Simulation summary

compound & space group & method & result \\
\hline
zinc-blende ZnTe & - & PBE & unit cell volume 236.0 Å³; number of atoms in the cell 8 \\
Cs2Sb2SeTe3 & P1, #1 & r2SCAN & unit cell volume 371.8 Å³; number of formula units Z 1 \\
CuTiO3 & Ibca & r2SCAN+U & unit cell volume 841.6 Å³; number of atoms in the cell 80 \\
NiCu & P4/nmm, #129 & MACE-MPA-0 (machine-learned potential) & cell volume V (4 atoms) 45.82 Å³ \\
CuCoF6 & Pnn2 & r2SCAN & unit-cell volume (Z = 2) 170.1 Å³ \\
YHO & P-43m, #215 & r2SCAN & cell volume 154.9 Å³; number of formula units Z 4 \\
SnB2TiO6 & R-3, #148 & HSE06 & conventional cell volume (hexagonal axes, 30 atoms) 335.5 Å³ \\
BaCaAuAg & Amm2, #38 & r2SCAN+SOC & unit-cell volume (Z = 2) 242.6 Å³ \\
GdAu & Immm, #71 & r2SCAN & conventional cell volume (12 atoms) 292.7 Å³ \\
Sr3Sn2Bi4 & C2/c, #15 & r2SCAN+rVV10 & unit-cell volume 1295 Å³; number of atoms in the cell 36; volume per atom 35.98 Å³ \\
Sn3Ge4C & P3m1, #156 & LDA & cell volume 181.7 Å³; number of atoms in the cell 8 \\
K2Sn2S3 & I213 & r2SCAN+rVV10 & volume of the conventional unit cell (Z = 4) 875.0 Å³ \\